Calculated properties

r2SCAN gives Y₆AgIn₂ (P4₂/mnm) a cohesive energy (E_coh) of 3.94 eV atom⁻¹ and a crystallographic density Dx of 5.69 g/cm³.

an index that was given by hand gives Nb₂Mn₃Ni (P6₃/mmc) (gap: HSE06) (remark: with an index that was given by hand) a mask ΔBF between two pitches of 7.2 nm, a thickness needed to block 193 nm light to OD 3 of 45 nm, a dense L/S contrast of the mask of 94.0 %, a refractive index n of the film at 193 nm of 1.80 and an extinction coefficient k of the film at 193 nm of 2.34.

r2SCAN+rVV10 gives Tl₂PtCl₆ (111) deposited on hexagonal MoTe₂ (0001) a W_sep of 0.320 J/m2, a shortest distance across the interface of 3.73 Å and a potential step due to the interface dipole of 0.500 eV.

SCAN predicts that Sc₂FeZnC (C2/m) has a density of states N(E) averaged over approximately EF ± 0.4 eV of 0.340 states/eV per atom.

HSE06 gives Sr4CaAu2O8 (I4/mmm) a high-frequency dielectric constant of 4.09, a refractive index n of 2.02, a birefringence magnitude of 0.146, a normal-incidence reflectance below the band gap of 0.115 and an electronic polarisability of 26.6 Å³ per formula unit.

r2SCAN gives 2H-cuprous aluminate (at 600 K) a cubic anharmonicity of the forces at classical thermal amplitudes as a percentage of the harmonic term of 20, a four-phonon percentage of the total scattering rate of heat-carrying phonons of 12 and a percentage contribution of tunneling to thermal conductivity of 2.

r2SCAN gives Na₄Ho₃BiO₈ (R3̄m) a distance to the convex hull of 29 meV/atom, a crystallographic density Dx of 6.89 g/cm³ and a formation energy with SOC of -2.637 eV atom⁻¹.

r2SCAN gives ZrCoAs (F-43m) (+1.2% biaxial strain in the (001) plane) a lowest zone-centre optic mode frequency (negative when imaginary) of 205.9 cm^-1, a directionally averaged lattice thermal conductivity κL at 300 K of 19.57 W m-1 K-1, a κL perpendicular to c at 300 K of 19.22 W m-1 K-1, a lattice thermal conductivity parallel to c (300 K) of 20.25 W m-1 K-1 and a κl,avg (300 K, no isotope scattering) of 20.25 W m-1 K-1.

r2SCAN+U predicts that CuV₆O₁₅ (P1̄) has a closest V–O contact distance of 1.57 Å and a closest Cu–O contact distance of 1.84 Å.

r2SCAN gives the ScHf₅(101̄1) surface (P6̄2m) a surface energy per unit area of 2.13 J/m2.

r2SCAN predicts that Ni4Zn3Ga2 (C2/m) has a C44 of 69.1 GPa, a C55 of 52.4 GPa, a C66 of 99.0 GPa, a C15 of 42.6 GPa, a C25 of -28.6 GPa and a C35 of -13.1 GPa.

HSE06 predicts that niobium oxide dichloride (C2) has a calculated monolayer bandgap Eg of 1.90 eV.